## tetragonal AuHg₂AlS₄ (I4̄2m, No. 121)
PBEsol results
conventional cell volume (16 atoms): 364.9 Å³
volume per atom: 22.81 Å³